{"formula": "gamma-cesium lead triiodide", "case": "under biaxial strain of -0.75% in the (001) plane", "xc": "r2SCAN", "strain energy per atom [meV/atom]": 0.424, "average in-plane normal stress (+ tensile, − compressive) [GPa]": -0.179}